Within r2SCAN+rVV10, C5H6N4 (P-1) is found to have an elastic stiffness C24 of 0.1 GPa, an elastic stiffness C25 of 2.7 GPa, an elastic stiffness C26 of 0.4 GPa, an elastic stiffness C34 of -7.7 GPa, an elastic stiffness C35 of -3.7 GPa and an elastic stiffness C36 of -0.2 GPa.

Pb2OClF (Cmme) was studied in r²SCAN, where its elastic stiffness C11 equals 94.1 GPa, its elastic stiffness C12 equals 22.3 GPa, its elastic stiffness C13 equals 22.0 GPa, its elastic stiffness C22 equals 57.2 GPa, its elastic stiffness C23 equals 20.5 GPa and its elastic stiffness C33 equals 77.6 GPa.

BaCu2As2O8 (P-1) was studied in r²SCAN, where its elastic stiffness C11 equals 109 GPa, its elastic stiffness C12 equals 30.1 GPa, its elastic stiffness C13 equals 22.7 GPa, its elastic stiffness C22 equals 62.8 GPa, its elastic stiffness C23 equals 44.7 GPa and its elastic stiffness C33 equals 154 GPa.

RbVO6S (P212121) was studied in r²SCAN, where its elastic stiffness C44 equals 12.9 GPa, its elastic stiffness C55 equals 16.3 GPa and its elastic stiffness C66 equals 17.4 GPa.

low-temperature clinopyroxene CrLiSi2O6 was studied in r2SCAN+U, where its elastic stiffness C11 equals 243 GPa, its elastic stiffness C12 equals 88.1 GPa, its elastic stiffness C13 equals 57.5 GPa, its elastic stiffness C22 equals 203 GPa, its elastic stiffness C23 equals 48.1 GPa and its elastic stiffness C33 equals 171 GPa.

Within r²SCAN, AgMgCa3 (P21/m) is found to have an elastic stiffness C11 of 28.8 GPa, an elastic stiffness C12 of 27.0 GPa, an elastic stiffness C13 of 16.7 GPa, an elastic stiffness C22 of 35.6 GPa, an elastic stiffness C23 of 21.4 GPa and an elastic stiffness C33 of 40.7 GPa.

Al3Nb4Sc2C3 (C2/c) was studied in r²SCAN, where its elastic stiffness C11 equals 289 GPa, its elastic stiffness C12 equals 67.1 GPa, its elastic stiffness C13 equals 84.1 GPa, its elastic stiffness C22 equals 290 GPa, its elastic stiffness C23 equals 81.9 GPa and its elastic stiffness C33 equals 283 GPa.

ZrAlCuS4 (Imma) was studied in r²SCAN, where its elastic stiffness C11 equals 154 GPa, its elastic stiffness C12 equals 45.2 GPa, its elastic stiffness C13 equals 74.9 GPa, its elastic stiffness C22 equals 165 GPa, its elastic stiffness C23 equals 64.6 GPa and its elastic stiffness C33 equals 120 GPa.

Cr2FeTe4 (C2/m) was studied in r²SCAN, where its elastic stiffness C44 equals 41.8 GPa, its elastic stiffness C55 equals 31.8 GPa, its elastic stiffness C66 equals 21.0 GPa, its elastic stiffness C15 equals -14.3 GPa, its elastic stiffness C25 equals 4.2 GPa and its elastic stiffness C35 equals 0.4 GPa.

Within r2SCAN+U, monoclinic ferric arsenate is found to have an elastic stiffness C46 of -1.6 GPa.

La4MgIn12 (Im-3m) was studied in r²SCAN, where its elastic stiffness C11 equals 79.6 GPa, its elastic stiffness C12 equals 42.1 GPa and its elastic stiffness C44 equals 27.8 GPa.

NASICON-type RbHf2P3O12 was studied in r²SCAN, where its elastic stiffness C11 equals 174 GPa, its elastic stiffness C12 equals 84.6 GPa, its elastic stiffness C13 equals 110 GPa, its elastic stiffness C33 equals 206 GPa, its elastic stiffness C44 equals 85.7 GPa and its elastic stiffness C14 equals -15.5 GPa.

Within r2SCAN+U, ScFeF6 (R-3) is found to have an elastic stiffness C15 of -2.3 GPa.

Within r²SCAN, Pt4SrSi12 (Im-3) is found to have an elastic stiffness C11 of 174 GPa, an elastic stiffness C12 of 115 GPa and an elastic stiffness C44 of 2.7 GPa.

AgPt2Sr2 (Immm) was studied in r²SCAN, where its elastic stiffness C11 equals 127 GPa, its elastic stiffness C12 equals 80.7 GPa, its elastic stiffness C13 equals 41.2 GPa, its elastic stiffness C22 equals 110 GPa, its elastic stiffness C23 equals 45.6 GPa and its elastic stiffness C33 equals 110 GPa.

Within r²SCAN, Pd3NaSi2 (Imm2) is found to have an elastic stiffness C44 of 46.2 GPa, an elastic stiffness C55 of 58.9 GPa and an elastic stiffness C66 of 45.0 GPa.

Rh2Sr2Sb (C2/c) was studied in r²SCAN, where its elastic stiffness C44 equals 28.6 GPa, its elastic stiffness C55 equals 37.1 GPa, its elastic stiffness C66 equals 33.5 GPa, its elastic stiffness C15 equals -9.6 GPa, its elastic stiffness C25 equals 3.5 GPa and its elastic stiffness C35 equals -11.3 GPa.

Zn4Au3Ni2 (C2/m) was studied in r²SCAN, where its elastic stiffness C44 equals 69.6 GPa, its elastic stiffness C55 equals 33.4 GPa, its elastic stiffness C66 equals 58.7 GPa, its elastic stiffness C15 equals 11.2 GPa, its elastic stiffness C25 equals 0.9 GPa and its elastic stiffness C35 equals -6.1 GPa.

C12H26N2O10 (P-1) was studied in r2SCAN+rVV10, where its elastic stiffness C44 equals 9.0 GPa, its elastic stiffness C55 equals 14.8 GPa, its elastic stiffness C66 equals 9.6 GPa, its elastic stiffness C14 equals 4.0 GPa, its elastic stiffness C15 equals -4.2 GPa and its elastic stiffness C16 equals -10.9 GPa.

Within r²SCAN, NiV2Si (P4/mmm) (remark: elastically unstable) is found to have an elastic stiffness C11 of 191 GPa, an elastic stiffness C12 of 217 GPa, an elastic stiffness C13 of 130 GPa, an elastic stiffness C33 of 317 GPa, an elastic stiffness C44 of 128 GPa and an elastic stiffness C66 of 120 GPa.

Within r2SCAN+U, orthorhombic NiPr2O4 (Cmce) is found to have an elastic stiffness C11 of 235 GPa, an elastic stiffness C12 of 102 GPa, an elastic stiffness C13 of 107 GPa, an elastic stiffness C22 of 291 GPa, an elastic stiffness C23 of 116 GPa and an elastic stiffness C33 of 189 GPa.

ScNdSi (I4/mmm) was studied in r²SCAN, where its elastic stiffness C11 equals 123 GPa, its elastic stiffness C12 equals 46.2 GPa, its elastic stiffness C13 equals 39.0 GPa, its elastic stiffness C33 equals 152 GPa, its elastic stiffness C44 equals 43.5 GPa and its elastic stiffness C66 equals 70.7 GPa.

Within r²SCAN, Zn3Na2F8 (C2/m) is found to have an elastic stiffness C46 of -1.1 GPa.

GaY2Se (Cmcm) was studied in r²SCAN, where its elastic stiffness C11 equals 131 GPa, its elastic stiffness C12 equals 35.2 GPa, its elastic stiffness C13 equals 62.7 GPa, its elastic stiffness C22 equals 185 GPa, its elastic stiffness C23 equals 28.2 GPa and its elastic stiffness C33 equals 136 GPa.

MoTi2 (C2/m) was studied in r²SCAN, where its elastic stiffness C46 equals -11.2 GPa.

Nb6SnS8 (P-3) was studied in r²SCAN, where its elastic stiffness C15 equals 3.2 GPa.

Al3PdBa (Cmcm) was studied in r²SCAN, where its elastic stiffness C11 equals 102 GPa, its elastic stiffness C12 equals 55.3 GPa, its elastic stiffness C13 equals 49.9 GPa, its elastic stiffness C22 equals 98.9 GPa, its elastic stiffness C23 equals 41.4 GPa and its elastic stiffness C33 equals 96.5 GPa.

Within r²SCAN, IrFe5Ti6 (Immm) is found to have an elastic stiffness C44 of 80.8 GPa, an elastic stiffness C55 of 84.9 GPa and an elastic stiffness C66 of 78.9 GPa.

C7H3Cl2N (C2/m) was studied in r2SCAN+rVV10, where its elastic stiffness C11 equals 21.0 GPa, its elastic stiffness C12 equals 13.7 GPa, its elastic stiffness C13 equals 6.4 GPa, its elastic stiffness C22 equals 25.5 GPa, its elastic stiffness C23 equals 3.0 GPa and its elastic stiffness C33 equals 17.5 GPa.

Within r2SCAN+U, YVF5 (C2/c) is found to have an elastic stiffness C46 of -10.8 GPa.

GaZn3Sr3 (C2/m) was studied in r²SCAN, where its elastic stiffness C11 equals 47.8 GPa, its elastic stiffness C12 equals 25.1 GPa, its elastic stiffness C13 equals 15.6 GPa, its elastic stiffness C22 equals 59.3 GPa, its elastic stiffness C23 equals 21.0 GPa and its elastic stiffness C33 equals 54.4 GPa.

Within r²SCAN, CuZn3InS5 (P1) is found to have an elastic stiffness C44 of 30.7 GPa, an elastic stiffness C55 of 26.4 GPa, an elastic stiffness C66 of 26.6 GPa, an elastic stiffness C14 of 0.0 GPa, an elastic stiffness C15 of 0.0 GPa and an elastic stiffness C16 of 0.0 GPa.